CaHgP2O7 (P-1)
functional: r2SCAN
effective mass of electrons (8° from the normal to the a–c plane): 0.54 m0
effective electron mass at 18° to the c direction: 0.68 m0
electron effective mass in a direction tilted 20 degrees from the a axis: 0.79 m0

C₈H₁₃ClN₄O₃ (C2)
functional: r²SCAN+rVV10
electron effective mass in a direction tilted 11 degrees from the a axis: 10 m0
electron effective mass along b: 39 m0